Simulation summary

derived from a calculation of effective masses (r2SCAN on HSE06's structure, without spin-orbit coupling) gives CuScTe2 (P3m1) a N<sub>v</sub>*K* (electrons) of 4.9.